Computed values

Ag2Au2Zn (C2/c) by r2SCAN meta-GGA -> unscreened Drude plasma frequency ħω_p 7.42 eV, lowest unscreened intraband plasma energy over electric-field directions 7.14 eV, −ε_1/ε_2 at 633 nm 3.4, solar energy absorption of an opaque layer 15 %, visible transmittance T_vis at a film thickness of 10 nm 42 %, hyperbolic bandwidth 0.00 eV
PrPdP (P63/mmc), holes by r2SCAN + SOC (remark: The undoped crystal's own electrons and holes change the coefficient by 10 μV/K or more up to 10²¹ per cm³ at 300 K, up to 10²¹ at 600 K and up to 10²¹ at 900 K, and the second set's often at heavier doping and lower temperature too. Those values, of which some even have their sign reversed, hang on the overlap, and on giving electrons and holes the same relaxation time. r2SCAN can close a real gap. In the DFT code and without spin-orbit coupling, HSE06 gives these bands no gap) -> 300 K Seebeck coefficient when doped to 1e+18 carriers per cubic centimeter -4 μV K⁻¹, 300 K Seebeck coefficient when doped to 1e+19 carriers per cubic centimeter -4 μV K⁻¹, 300 K Seebeck coefficient when doped to 1e+20 carriers per cubic centimeter -4 μV K⁻¹, 300 K Seebeck coefficient when doped to 1e+21 carriers per cubic centimeter -4 μV K⁻¹
CoIr2Ti3 (P4/mmm) by r2SCAN + SOC -> spin magnetization μ₀M 0.11 T
AlGaN2(100) [wurtzite (11-20)]/ScAl3N4(010) [wurtzite (11-20)] heterostructure by r2SCAN+rVV10 with HSE06 band edges -> barrier height for holes going from AlGaN2 to ScAl3N4 0.26 eV, barrier height for electrons going from ScAl3N4 to AlGaN2 -0.39 eV